cubic ZrC53 [F-43m, No. 216] | HSE06 | magnetization M 0.00 μ_B/atom
orthorhombic chromium(II) iodide | r2SCAN+U+rVV10 | shear modulus μ 10.0 GPa | elastic modulus (E) 25.3 GPa | Poisson's ratio σ 0.26 | density ρ 5.02 g cm⁻³ | hydrostatic bulk modulus 15.5 GPa | elastic anisotropy (universal index) 1.7; vs lab value: CrI2 (phase not stated): density 5.196 g/cm³